DFT results

* InB4PSb4 (No. 82): r2SCAN meta-GGA volume of the unit cell 382.0 Å³, number of formula units Z 2
* Pt2Ni (I4/mmm): rVV10 volume of the unit cell 87.41 Å³, number of formula units Z 2